DFT results

| compound | space group | method | remark | result |
|---|---|---|---|---|
| titanium oxide sulfate (TiO(SO4)) | Pnma | r2SCAN | has imaginary modes | most imaginary phonon frequency -87 1/cm; maximum phonon frequency 1284 1/cm; ω_LO,max at Γ 1283 1/cm |
| NASICON-type NaSn2P3O12 | R-3c | r2SCAN | has imaginary modes | most imaginary phonon frequency -42 1/cm; maximum phonon frequency 1267 1/cm; ω_LO,max at Γ 1267 1/cm |
| Ge2AsS2 | C2/m | r2SCAN+rVV10 | has imaginary modes | most imaginary phonon frequency -127 1/cm; maximum phonon frequency 351 1/cm |
| La2CoScO6 | Fm-3m | r2SCAN+U | has imaginary modes | most imaginary phonon frequency -198 1/cm; maximum phonon frequency 813 1/cm |
| As3Se4 | R-3m | r2SCAN+rVV10 | has imaginary modes | most imaginary phonon frequency -98 1/cm; maximum phonon frequency 212 1/cm |
| Cu3DyPb2Sr2O8 | P4/mmm | r2SCAN | has imaginary modes | most imaginary phonon frequency -158 1/cm; maximum phonon frequency 677 1/cm; ω_LO,max at Γ 670 1/cm |
| WMo2Te6 (tungsten molybdenum telluride) | P3m1 | r2SCAN+rVV10 | has imaginary modes | most imaginary phonon frequency -8 1/cm; maximum phonon frequency 293 1/cm |
| NbMoO4 (niobium molybdenum oxide) | Cmmm | r2SCAN+U | has imaginary modes | most imaginary phonon frequency -144 1/cm; maximum phonon frequency 788 1/cm; ω_LO,max at Γ 782 1/cm |
| molybdic anhydride (MoO3) | Cmcm | r2SCAN | has imaginary modes | most imaginary phonon frequency -64 1/cm; maximum phonon frequency 1044 1/cm; ω_LO,max at Γ 996 1/cm |
| Ba3Y2WO9 (barium yttrium tungsten oxide) | Immm | r2SCAN | has imaginary modes | most imaginary phonon frequency -116 1/cm; maximum phonon frequency 832 1/cm |